Crystal	Symmetry	System	Functional	Calculated surface band gap [eV]
V4NiCuO12	C2, #5	(100) slab, terminated by 4 O, with 2 V and O beneath	r²SCAN+U	1.12
Cs2NaYCl6	Fm-3m	(110) surface, ending in half a plane of Cl over Cs2NaYCl2	r²SCAN+rVV10	5.09
LaPS	Pnma, #62	(001) slab, S-terminated, with S and La beneath	r2SCAN	0.49
LaVP2O8	C2, #5	(101) slab, terminated by 4 O, with P beneath	r²SCAN+U	1.73
Na2N2H18B12	P-3m1, #164	(10-10) slab, H-terminated, with H and NaN beneath	r²SCAN+rVV10	5.65
boron sulfide	P21/c, #14	(100) slab, B-terminated, with 2 S and B beneath	r²SCAN+rVV10	2.26
MgHg2S3	Imm2	(010) surface, ending in HgS over MgS	r²SCAN+rVV10	0.93
spinel magnesium indium oxide	-	(311) slab, terminated by half a layer of In, with 3 O beneath	r2SCAN	0.16
NaCu(SO4)F	C2/c	(100) surface, ending in O over O and NaCuSF	r2SCAN	1.65
Ag2ZnI4	Pmn21	(010) surface, ending in 2 I over Zn	r²SCAN+rVV10	2.09
BaCr2P4O14	P-1, #2	(01-1) slab, terminated by O (out of CrO), with Cr (out of CrO) and O beneath	r²SCAN+U	2.24
cobalt orthosilicate	Pnma, #62	(100) slab, Co-terminated, with 2 O beneath	r²SCAN+U	2.38
Ca4GeN4	P21/c, #14	(10-1) slab, Ge-terminated, with N beneath	r2SCAN	1.57
CsI4	P21/c, #14	(102) slab, I-terminated, with CsI beneath	r²SCAN+rVV10	1.89
Fe2VAl	Fm-3m	(110) surface, ending in Fe2VAl over Fe2VAl	r2SCAN	0.00